DFT results

| Crystal | Space group | System | measured | Functional | Remark | Result |
|---|---|---|---|---|---|---|
| NiPdO3 | R-3 | - | - | r2SCAN+U | - | ratio of bulk to shear moduli (K/G) 2.37; longitudinal wave velocity 6.75 km s⁻¹; shear wave velocity 3.51 km s⁻¹; Debye velocity 3.93 km s⁻¹; characteristic Debye temperature Θ 537 K; minimum phonon thermal conductivity 1.6 W m⁻¹ K⁻¹ |
| CoPt5Zn4 | P4/mmm | - | - | PBEsol+DMFT | - | largest lasting magnetic moment of any d shell in the paramagnetic regime 1.697 μB; largest instantaneous d-shell magnetic moment 1.902 μB |
| K4AuBr2Cl | P2/m | - | - | r2SCAN+rVV10 | - | Bader volume averaged over K sites 21.7 Å³; Bader volume averaged over Au sites 49.5 Å³; Bader volume averaged over Br sites 47.0 Å³; Bader volume averaged over Cl sites 41.2 Å³ |
| Cs2AgYI6 | Fm-3m | - | - | hybrid DFT (HSE06) | - | calculated min. direct gap 3.79 eV; calculated Eg^SOC 3.41 eV; calculated min. direct gap (incl. SOC) 3.55 eV |
| Y10Al3Bi3 | P-62m | - | - | DFT (r2SCAN) | - | calculated Eg^SOC 0.00 eV |
| MgS2 | Pa-3 | negative charge carriers (e⁻) | - | HSE06 + spin-orbit coupling | - | peak τ-scaled power factor σS²/τ at room temperature 33 ×10¹⁰ W/(m K² s); peak τ-scaled power factor σS²/τ at 600 K 71 ×10¹⁰ W/(m K² s); peak τ-scaled power factor σS²/τ at 900 K 91 ×10¹⁰ W/(m K² s) |
| NbSeBr3 | P2/c | - | - | r2SCAN+rVV10 | - | calculated min. direct gap 1.08 eV |
| Na2PdS2 | Cmc2_1 | for T = 300 K | - | DFT (r2SCAN) | - | median group velocity of heat-carrying phonons along the direction of highest thermal conductivity 2.2 km s⁻¹; median relaxation time τ of the heat carriers in the direction of maximum thermal conductivity 3.1 ps |
| Na3Cr3SnO8 | R-3m | - | - | r2SCAN+U shifted to the HSE06 gap | - | real part of the refractive index at 589 nm with the electric field perpendicular to c 1.98; refractive index for 589 nm light polarised parallel to the c-axis 1.81 |
| YSb3Te6 | P2_1/m | - | - | r2SCAN+rVV10 | - | convex hull distance ΔE_hull 33 meV atom⁻¹; cohesive energy (E_coh) 3.26 eV atom⁻¹; crystal density 6.08 g/cm3; formation enthalpy with spin-orbit coupling -0.475 eV atom⁻¹ |
| C11H9CeN2O7 | P-1 | - | - | r2SCAN+rVV10 | - | elastic constant C45 2.9 GPa; elastic constant C46 -2.0 GPa; elastic constant C56 -0.7 GPa |
| Ti3Zn | Pm-3m | - | - | DFT (r2SCAN) | - | unscreened intraband plasma energy 2.63 eV; lowest bulk plasmon energy 15.73 eV; plasmonic quality factor −ε1/ε2 at 633 nm 0.25; solar absorptance of an opaque sample 40 %; T_vis of a 10 nm film 26 %; average interband ε₂ between 800 and 2500 nm 47 |
| LiYPtGe | F-43m | - | - | DFT (r2SCAN) | - | me* 0.99 m0 |
| Y2InS | R3m | - | - | r2SCAN+rVV10 | - | absorptive part of the interband relative permittivity at 3 eV 8.1; absorptive part of the interband relative permittivity at 5 eV 7.1 |
| La3Mg2RuO9 | P2_1/c | - | - | DFT (r2SCAN) | - | me* 18.00 m0 |
| Mg2HgZnS4 | I-42m | V_Mg center, in the growth limit that most favours this defect | - | r2SCAN with HSE06 band edges | further charges may be stable | E_form (EF at midgap) 2.08 eV |
| Th2NSbO | P3m1 | - | - | HISS | - | calculated VBM–CBM gap 0.35 eV |
| Tl2S | P-3m1 | - | - | optB86b-vdW | doubtful: it relaxed to a cell whose proportions differ from the given one's by over 8% | minimum optical phonon frequency ω_min at the Γ point (imaginary modes negative) 50.23 cm^-1 |
| monoclinic barium bismuth oxide | C2/m | - | BaBiO3 (orthorhombic): density = 7.88 g/cm³ | DFT (r2SCAN) | - | crystal density 7.90 g/cm3; energy relative to competing phases -21 meV atom⁻¹; cohesive energy (E_coh) 4.56 eV atom⁻¹ |
| SrMgPd4Sb2 | R-3m | 121Sb Mössbauer spectrum | - | DFT (r2SCAN) | - | Sb Mössbauer isomer shift with respect to InSb 1.67 mm/s; eQV_zz(Sb) 1.65 mm/s; Sb-site Vzz -3.76 ×10²¹ V/m²; Sb-site field-gradient asymmetry parameter 0.00 |
| Ba2CaCu4O8 | Cmmm | - | - | DFT (r2SCAN) | - | E_f -1.69 eV atom⁻¹ |
| YScSi4CN6 | P63mc | - | - | DFT (r2SCAN) | - | VB1–VB2 splitting 0.00 eV |
| tetragonal BaWO4(001) deposited on hexagonal K3As(10-11) | - | - | - | r2SCAN+rVV10 | - | work of separation 0.41 J m⁻²; shortest film–substrate distance 2.58 angstrom; interface dipole barrier 0.78 eV |
| SrAg2S2 | I4_1/amd | - | - | DFT (r2SCAN) | - | ratio of bulk to shear moduli (K/G) 2.47; longitudinal wave velocity 3.62 km s⁻¹; shear wave velocity 1.85 km s⁻¹; Debye velocity 2.08 km s⁻¹; characteristic Debye temperature Θ 215 K; minimum phonon thermal conductivity 0.49 W m⁻¹ K⁻¹ |